We ran r²SCAN+rVV10 on orthorhombic RbK2Sn2Cl7 (Imm2, #44) and found that its EFG tensor eigenvalue Vzz for Rb is 2.22 ×10²¹ V/m², its Rb-site field-gradient asymmetry parameter is 0.67, its abs(CQ) for Rb is 7.17 MHz, its highest-frequency Rb NQR line is 3.85 MHz, its EFG tensor eigenvalue Vzz for K is 1.74 ×10²¹ V/m² and its K-site field-gradient asymmetry parameter is 0.75.

We ran r²SCAN+rVV10 on SrZr2Se4 (Cmcm) and found that its EFG tensor eigenvalue Vzz for Sr is 4.69 ×10²¹ V/m², its Sr-site field-gradient asymmetry parameter is 0.51, its abs(CQ) for Sr is 34.6 MHz, its highest-frequency Sr NQR line is 5.65 MHz, its EFG tensor eigenvalue Vzz for Zr is -3.09 ×10²¹ V/m² and its Zr-site field-gradient asymmetry parameter is 0.65.

We ran r²SCAN+U on Y2TiVO6 (P21/c) and found that its EFG tensor eigenvalue Vzz for Y is -8.00 ×10²¹ V/m², its Y-site field-gradient asymmetry parameter is 0.60, its EFG tensor eigenvalue Vzz for Ti is -1.34 ×10²¹ V/m², its Ti-site field-gradient asymmetry parameter is 0.78, its abs(CQ) for Ti is 8.01 MHz and its highest-frequency Ti NQR line is 1.61 MHz.

When monoclinic C2H6CsNO4S2 (P2_1/c, #14) is calculated with r²SCAN+rVV10, the EFG tensor eigenvalue Vzz for Cs is -6.57 ×10²¹ V/m², the Cs-site field-gradient asymmetry parameter is 0.31, the abs(CQ) for Cs is 0.545 MHz, the highest-frequency Cs NQR line is 0.116 MHz, the EFG tensor eigenvalue Vzz for N is 8.40 ×10²¹ V/m² and the N-site field-gradient asymmetry parameter is 0.65.